| formula | space group | theory | result |
|---|---|---|---|
| Pb3Hg5S6Se2 | P3m1 | PET-OMat-S (machine-learned potential) | unit cell volume 495.5 Å³; number of atoms in the cell 16 |
| Mg3Pd4Pb2 | P-3m1 | DFT (PBEsol) | unit cell volume (9 atoms) 159.7 Å³ |
| antiperovskite Y3TlC | Pm-3m | DFT (PBEsol) | volume of the unit cell (5 atoms) 114.8 Å³ |
| Mg2AsN3 | Cmc21 | DFT (r2SCAN) | cell volume V 287.3 Å³; number of formula units Z 4; volume per atom 11.97 Å³ |
| C3Cl3N3 | C2/c | SevenNet-0+D3(BJ) (machine-learned potential) | cell volume V 625.8 Å³; number of atoms in the cell 36 |
| covellite CuS | P63/mmc | rev-vdW-DF2 | unit cell volume 204.0 Å³; number of atoms in the cell 12 |
| Hf2ZrTaSi4 | Pmm2 | DFT (r2SCAN) | unit-cell volume (Z = 1) 138.0 Å³; volume per atom 17.25 Å³ |
| Rb3AgC4 | R-3m | DFT (r2SCAN) | unit cell volume (hexagonal axes) 670.6 Å³; number of atoms in the cell 24 |
| KBa2Al3Si3 | P-62m | DFT (r2SCAN) | unit cell volume (Z = 1) 251.2 Å³ |
| Sr5MgIn4 | P4/mmm | DFT (r2SCAN) | cell volume 340.4 Å³; number of formula units Z 1 |
| VPdAu | I4mm | DFT (r2SCAN) | volume of the unit cell (Z = 2) 90.46 Å³ |
| Cu5InTe4 | P-1 | r²SCAN+rVV10 | cell volume V (40 atoms) 924.8 Å³ |
| Cs2NaCuCl6 | Fm-3m | r²SCAN+rVV10 | unit cell volume (40 atoms) 1058 Å³; volume per atom 26.46 Å³ |
| cementite-type Pd3P | - | DFT (PBE) | unit cell volume (16 atoms) 239.2 Å³ |
| ZrSiPo | P4/nmm | rev-vdW-DF2 | unit cell volume (Z = 2) 143.5 Å³ |
| HfNiAuAl | P-3m1 | DFT (r2SCAN) | conventional cell volume 129.3 Å³; number of atoms in the cell 8 |
| TiNiCu | I4mm | DFT (PBE) | unit cell volume 78.06 Å³; number of atoms in the cell 6 |
| BiSb3S6 | Cm | PET-OMAD-S+D3(BJ) (machine-learned potential) | cell volume (Z = 2) 462.9 Å³ |
| NiSnO3 | Pna2_1 | hybrid DFT (HSE06) | unit cell volume (20 atoms) 212.0 Å³ |
| Bi4Te3Se3 | R-3m | r²SCAN+rVV10 | cell volume (hexagonal axes) 1927 Å³; number of atoms in the cell 60 |
| ScNbO4 | Pc | DFT (PBEsol) | cell volume V (12 atoms) 128.8 Å³ |
| Hf5NbFe4 | P4/mmm | PET-OMat-S (machine-learned potential) | conventional cell volume (Z = 1) 163.6 Å³ |
| Cu5Al | P-62m | DFT (r2SCAN) | volume of the conventional unit cell 71.06 Å³; number of atoms in the cell 6; volume per atom 11.84 Å³ |
| Mg2Bi2S4IBr | Cm | DFT (PBEsol) | unit cell volume 481.3 Å³; number of formula units Z 2 |